Calculated properties

Sr4PtO6 (R-3c) was studied in r2SCAN, where its energy separation between the two highest valence bands equals 0.02 eV.